We ran r²SCAN on Ga3InAsSb3 in P3m1 and found that its 589 nm reflectivity is 39.66 %, its refractive index at 589 nm is 4.274, its optical constant k at λ = 589 nm is 0.721, its refractive index at 193 nm is 0.967 and its optical constant k at λ = 193 nm is 2.379.